Computed values

| crystal | symmetry | functional | remark | result |
|---|---|---|---|---|
| W50Nb32Ni18 metallic glass (at.%) | - | r2SCAN | a learned potential made the glass; some cells are partly ordered | total DOS at the Fermi level 0.81 per eV per atom; bare Sommerfeld coefficient 2.3 ×10⁻⁴ k_B/K per atom |
| amorphous B40Mo34W16Ti10 | - | r2SCAN | a learned potential made the glass | total DOS at the Fermi level 0.45 per eV per atom; bare Sommerfeld coefficient 1.3 ×10⁻⁴ k_B/K per atom |
| Sm5Si3C | P63/mcm | r2SCAN | - | D(EF) 0.85 per eV per atom; unenhanced Sommerfeld coefficient γ 18.09 mJ/(mol K²); density 6.53 g/cm3 |
| a-W50B40Ir10 | - | r2SCAN | a learned potential made the glass | total DOS at the Fermi level 0.41 per eV per atom; bare Sommerfeld coefficient 1.18 ×10⁻⁴ k_B/K per atom |